Simulation summary

Crystal  Symmetry  System  Method  Result
BaNbSbO6  P-31c  calculated at 600 K  DFT (r2SCAN)  50% quantile of the κL-weighted phonon frequency distribution 57 cm⁻¹; 90% quantile of the κL-weighted phonon frequency distribution 271 cm⁻¹
ordered Ba0.5Ca0.5As  P-6m2  calculated at 300 K  r²SCAN+rVV10  50% quantile of the κL-weighted phonon frequency distribution 54 cm⁻¹; 90% quantile of the κL-weighted phonon frequency distribution 95 cm⁻¹
LaBiAl2O6  Imm2  at 600 K  DFT (r2SCAN)  50% quantile of the κL-weighted phonon frequency distribution 156 cm⁻¹; 90% quantile of the κL-weighted phonon frequency distribution 518 cm⁻¹
perovskite LaZrO2N  -  calculated at 600 K  DFT (r2SCAN)  50% quantile of the κL-weighted phonon frequency distribution 64 cm⁻¹; 90% quantile of the κL-weighted phonon frequency distribution 350 cm⁻¹
chalcopyrite CuAlTe2  -  calculated at 600 K  r²SCAN+rVV10  50% quantile of the κL-weighted phonon frequency distribution 32 cm⁻¹; 90% quantile of the κL-weighted phonon frequency distribution 80 cm⁻¹
MgZnTe2  Pmn21  at 300 K  r²SCAN+rVV10  50% quantile of the κL-weighted phonon frequency distribution 31 cm⁻¹; 90% quantile of the κL-weighted phonon frequency distribution 71 cm⁻¹
epsilon1-Cu3Ge  -  calculated at 300 K  DFT (r2SCAN)  50% quantile of the κL-weighted phonon frequency distribution 69 cm⁻¹; 90% quantile of the κL-weighted phonon frequency distribution 166 cm⁻¹
Cu2InGaS4  I-42m  calculated at 600 K  DFT (r2SCAN)  50% quantile of the κL-weighted phonon frequency distribution 38 cm⁻¹; 90% quantile of the κL-weighted phonon frequency distribution 70 cm⁻¹
FeIn2S4  I-42m  calculated at 300 K  r²SCAN+rVV10  50% quantile of the κL-weighted phonon frequency distribution 40 cm⁻¹; 90% quantile of the κL-weighted phonon frequency distribution 75 cm⁻¹
K3Au3As2  R-3m  calculated at 300 K  r²SCAN+rVV10  50% quantile of the κL-weighted phonon frequency distribution 22 cm⁻¹; 90% quantile of the κL-weighted phonon frequency distribution 76 cm⁻¹
ordered Ba0.5Sr0.5S  P4/nmm  calculated at 300 K  r²SCAN+rVV10  50% quantile of the κL-weighted phonon frequency distribution 46 cm⁻¹; 90% quantile of the κL-weighted phonon frequency distribution 108 cm⁻¹
B20 PdAl  -  calculated at 300 K  DFT (r2SCAN)  50% quantile of the κL-weighted phonon frequency distribution 67 cm⁻¹; 90% quantile of the κL-weighted phonon frequency distribution 108 cm⁻¹
LiHSeO3  P212121  calculated at 300 K  DFT (r2SCAN)  90% quantile of the κL-weighted phonon frequency distribution 255 cm⁻¹
GeAsSe  C2/m  calculated at 300 K  r²SCAN+rVV10  50% quantile of the κL-weighted phonon frequency distribution 54 cm⁻¹; 90% quantile of the κL-weighted phonon frequency distribution 108 cm⁻¹
antiperovskite Mn4N  Pm-3m  at 600 K  DFT (r2SCAN)  50% quantile of the κL-weighted phonon frequency distribution 120 cm⁻¹; 90% quantile of the κL-weighted phonon frequency distribution 205 cm⁻¹
double perovskite Y2NiMnO6  -  calculated at 300 K  r²SCAN+U  50% quantile of the κL-weighted phonon frequency distribution 71 cm⁻¹; 90% quantile of the κL-weighted phonon frequency distribution 209 cm⁻¹
Cu2ScAlO4  P-3m1  calculated at 300 K  DFT (r2SCAN)  50% quantile of the κL-weighted phonon frequency distribution 98 cm⁻¹; 90% quantile of the κL-weighted phonon frequency distribution 294 cm⁻¹
hexagonal GaTe  P63/mmc  at 300 K  r²SCAN+rVV10  50% quantile of the κL-weighted phonon frequency distribution 43 cm⁻¹; 90% quantile of the κL-weighted phonon frequency distribution 73 cm⁻¹
K2Na4Be2O5  P42/mnm  calculated at 600 K  DFT (r2SCAN)  50% quantile of the κL-weighted phonon frequency distribution 54 cm⁻¹; 90% quantile of the κL-weighted phonon frequency distribution 192 cm⁻¹
Li2Fe(SO4)2  P21/c  calculated at 300 K  r²SCAN+U  50% quantile of the κL-weighted phonon frequency distribution 63 cm⁻¹; 90% quantile of the κL-weighted phonon frequency distribution 165 cm⁻¹
Ba2Cu(BO3)2  C2/m  at 300 K  DFT (r2SCAN)  50% quantile of the κL-weighted phonon frequency distribution 57 cm⁻¹; 90% quantile of the κL-weighted phonon frequency distribution 198 cm⁻¹
8H-SiC  P63mc  at 300 K  DFT (r2SCAN)  50% quantile of the κL-weighted phonon frequency distribution 173 cm⁻¹; 90% quantile of the κL-weighted phonon frequency distribution 363 cm⁻¹
Ca2MgO3  P-3m1  calculated at 600 K  DFT (r2SCAN)  50% quantile of the κL-weighted phonon frequency distribution 160 cm⁻¹; 90% quantile of the κL-weighted phonon frequency distribution 338 cm⁻¹
KYSiS4  P21  calculated at 600 K  DFT (r2SCAN)  50% quantile of the κL-weighted phonon frequency distribution 39 cm⁻¹; 90% quantile of the κL-weighted phonon frequency distribution 184 cm⁻¹
SrSiN2  P21/c  calculated at 300 K  DFT (r2SCAN)  50% quantile of the κL-weighted phonon frequency distribution 95 cm⁻¹; 90% quantile of the κL-weighted phonon frequency distribution 499 cm⁻¹
Zn2FeCr3O8  R-3m  calculated at 300 K  r²SCAN+U  50% quantile of the κL-weighted phonon frequency distribution 72 cm⁻¹; 90% quantile of the κL-weighted phonon frequency distribution 202 cm⁻¹
RbLa2NbO6  C2/m  at 300 K  DFT (r2SCAN)  50% quantile of the κL-weighted phonon frequency distribution 51 cm⁻¹; 90% quantile of the κL-weighted phonon frequency distribution 140 cm⁻¹
ordered Mg0.125Cd0.875Te  F-43m  calculated at 300 K  r²SCAN+rVV10  50% quantile of the κL-weighted phonon frequency distribution 23 cm⁻¹; 90% quantile of the κL-weighted phonon frequency distribution 49 cm⁻¹
Ni2PtS6  C2/m  calculated at 300 K  r²SCAN+rVV10  50% quantile of the κL-weighted phonon frequency distribution 75 cm⁻¹; 90% quantile of the κL-weighted phonon frequency distribution 156 cm⁻¹
Mg2MnSbO6  P1  calculated at 600 K  r²SCAN+U  50% quantile of the κL-weighted phonon frequency distribution 85 cm⁻¹; 90% quantile of the κL-weighted phonon frequency distribution 238 cm⁻¹